## KMnHfS3 (Cmcm)
r²SCAN results
energy above hull: 34 meV/atom
cohesive energy: 4.73 eV/atom
states at Fermi level: 0.21 per eV per atom
unenhanced Sommerfeld coefficient: 3.00 mJ/(mol K²)
density: 4.61 g/cm³
formation energy with spin-orbit coupling: -1.512 eV/atom

## barium niobium vanadium oxide (BaNbVO6) (No. 143)
r²SCAN results
isochoric heat capacity (50 K): 36.9 J/(mol K)
isochoric heat capacity (100 K): 78.3 J/(mol K)
isochoric heat capacity (200 K): 135.0 J/(mol K)
isochoric heat capacity (298 K): 168.3 J/(mol K)
isochoric heat capacity (600 K): 206.1 J/(mol K)
isochoric heat capacity (1000 K): 217.8 J/(mol K)

## ScNi4Cu intermetallic (No. 216)
PBEsol+DMFT results
electronic heat capacity coefficient γ: 30.468 mJ/(mol K²)

## Sr2MgRh2 intermetallic (No. 127)
r²SCAN results
energy above hull: 91 meV/atom
cohesive energy: 3.46 eV/atom
states at Fermi level: 0.30 per eV per atom
unenhanced Sommerfeld coefficient: 3.50 mJ/(mol K²)
density: 5.60 g/cm³